[r²SCAN] Hf3Sc2N4 in #164, (10-12)-oriented surface: surface energy = 1.95 J/m^2
[HSE] Hf12Te3S in P1: density of states N(E) averaged over approximately EF ± 0.4 eV = 0.477 states/eV per atom
[G0W0 from r2SCAN] Cu(BF4)F2 in C2/m, start: r²SCAN: G0W0 quasiparticle band gap (r2SCAN starting point) = 3.05 eV, smallest same-spin direct gap from G0W0 on top of r²SCAN = 3.09 eV, spin splitting of the conduction band edge (r2SCAN+G0W0) = 0.00 eV, exchange splitting of the valence band maximum from G₀W₀ on top of r²SCAN = 0.00 eV
[r²SCAN] Hf6ZnSe2 in P-62m: resistivity × MFP, worst axis = 30.8 ×10⁻¹⁶ Ω m²
[r²SCAN] NbVW in Imma: colour parameter L* = 83, a* value = 0.00, CIE b* = 0.00, chroma (C*ab) = 0.00
[r²SCAN] RbCO2N5 in Cc: Kurtz–Perry effective second-harmonic generation coefficient dKP = 1.72 pm/V, largest second-harmonic generation d coefficient for all-parallel polarisations = 2.75 pm/V, Miller's ratio = 0.608 pm/V
[SOGGA] Ni3Rh2 in #139: total magnetic moment per atom = 0.21 μB per atom
[r2SCAN+U] BaCaCrF7 in P2/c, (111) surface, ending in F (out of 3 F) over 4 F, 2 F (out of 3 F) and CrF, from the bulk band edges: valence band maximum below the vacuum level = 7.40 eV
[MACE-MPA-0 (machine-learned potential)] HgAg2SiS4 in #31: enthalpy of formation = -0.35 eV atom⁻¹
[HSE] Cu2NiSr in #160: lowest zone-centre optic mode frequency (negative when imaginary) = 62.92 1/cm
[r2SCAN+U] Y0.625Gd0.375VO3 in #62, random solid solution: mixing enthalpy ΔH_mix = 0.7 meV/atom, enthalpic interaction parameter = 0.015 eV per shared site, net spin magnetic moment per atom = 0.12 μB per atom, mass density = 6.23 g/cc, volume in excess of the Vegard's law prediction = 0.0 %
[r2SCAN+U] IrCrAlO6 in #102: magnitude of the spin contribution to the chromium magnetic moment in the presence of SOC = 2.08 μB, magnitude of the spin contribution to the iridium magnetic moment in the presence of SOC = 0.26 μB
[r²SCAN] V5CrRu2 in I4/mmm: shear modulus G = 108 GPa, tensile modulus = 276 GPa, Poisson ratio = 0.28, mass density = 8.12 g/cc, B = 213 GPa, universal anisotropy factor AU = 0.39
[r2SCAN shifted to the HSE06 gap] Re3Se4Br in P21/c: refractive index at 589 nm normal to the ab plane = 3.24, index of refraction for b-polarized light (589 nm) = 3.25, refractive index n along [100] at λ = 589 nm = 3.55
[PET-OMat-S (machine-learned potential)] Al3RuNb2 in #194: compression modulus = 155 GPa
[r²SCAN] Zr7C3N4 in #166, under uniaxial strain of -1% in the [11-20] direction: cell volume per atom = 12.5 Å³/atom
[HSE] Pd6AlBi in P4/mmm: theoretical energy gap including spin-orbit interaction = 0.00 eV
[r²SCAN] Zn8Rh3Ca3 in #71: optical absorption per unit volume of a small spherical particle in water between 400 and 700 nm = 20 μm²/μm³, optical absorption per unit volume of a small spherical particle in water between 700 and 1350 nm = 4.4 μm²/μm³
[r2SCAN and r2SCAN+rVV10] Al2Mg3Se6 in #146: clamped-ion dielectric permittivity ε(∞) = 4.65, lattice contribution to the static dielectric constant = 2.60, index of refraction = 2.16, birefringence = 0.015, below-bandgap Fresnel reflectance = 0.134, αe = 37.5 Å³ per formula unit
[r²SCAN] RbSrSiO4H in #4: electron density-of-states effective mass = 0.47 m0, effective conduction band density of states (300 K) = 8.1e+18 cm⁻³, energy separation between the two lowest conduction bands = 1.32 eV, effective hole mass = 3.1 m0, density-of-states mass md* for holes = 7.2 m0, valence-band effective DOS at room temperature = 4.8e+20 cm⁻³
[r²SCAN] Tl2Pt3 in #194: unscreened Drude plasma energy = 1.95 eV, lowest plasmon energy ħω_pl = 10.94 eV, solar absorptance at zero transmittance = 39 %, visible light transmittance of a 10 nm film = 14 %, spectral extent of optical hyperbolicity = 0.00 eV, mean imaginary dielectric constant ε₂ due to interband transitions at wavelengths of 800 to 2500 nm = 48
[r2SCAN+D3(BJ)-ATM] ScAgTe2 in P-3m1, (10-10) surface, 10.8 Å film: surface EA = 4.59 eV
[r2SCAN+U+rVV10] VMn5O12 in #12: band-gap shift per unit pressure = -3.5 meV/GPa, theoretical change in band gap per unit volumetric strain = 0.15 eV, d(log moment)/d(log volume) = 0.10, B = 44.2 GPa
[HSE06 with spin–orbit coupling] VAgOF4 in #14, n-type carriers (remark: The electrons are so heavy that they may hop rather than move in bands, which the calculation assumes): absolute Seebeck coefficient S(T = 600 K) at doping level N = 1e+18 cm⁻³ = -864 μV/K, absolute Seebeck coefficient S(T = 600 K) at doping level N = 1e+19 cm⁻³ = -666 μV/K, absolute Seebeck coefficient S(T = 600 K) at doping level N = 1e+20 cm⁻³ = -467 μV/K, absolute Seebeck coefficient S(T = 600 K) at doping level N = 1e+21 cm⁻³ = -265 μV/K
[r2SCAN+U] K4InPu3O12 in P-1: electric field gradient Vzz at In = -12.0 ×10²¹ V/m², In-site field-gradient asymmetry parameter = 0.13, magnitude of the In quadrupole coupling constant = 224 MHz, highest pure quadrupole resonance frequency of indium = 37.3 MHz
[r²SCAN] 6H-SiC, (10-10)-oriented surface, SiC termination above SiC, from the bulk band edges: valence band maximum below the vacuum level = 5.91 eV [measured: SiC (cubic, F-43m): surface ionisation energy 7 eV (photoemission threshold)]
[r2SCAN+U] Mn3SnP6O24 in #1: C24 = -9.2 GPa, C25 = 3.1 GPa, C26 = 0.4 GPa, C34 = -2.5 GPa, C35 = 2.7 GPa, C36 = -0.1 GPa
[r2SCAN+rVV10] GaBa2AsO in #11, 600 K: percentage ratio of third-order to harmonic forces under classical thermal sampling = 29, percent of heat-carrying phonon scattering due to four-phonon processes = 19, coherence contribution to lattice thermal conductivity in percent = 20
[GGA-PBEsol] Y4ZnSe7 in #8: compression modulus = 68 GPa
[r²SCAN] Y2Pt5B in Cm (remark: metallic, and in good metals electrons carry most of the heat): Pugh ratio (K/G) = 3.54, longitudinal speed of sound = 3.98 km/s, sound velocity vT (shear mode) = 1.80 km/s, mean sound velocity vm = 2.03 km/s, Debye temperature = 230 K, theoretical minimum κL = 0.61 W/(m K)
[r²SCAN] AlGaZnSe4 in #82: Zn RMS displacement per axis at 0 K = 0.048 Å, Ga RMS displacement per axis at 0 K = 0.044 Å, Al RMS displacement per axis at 0 K = 0.052 Å, Se RMS displacement per axis at 0 K = 0.043 Å
[r²SCAN] Ag3YLa in #63: DOS(EF) = 0.90 per eV per atom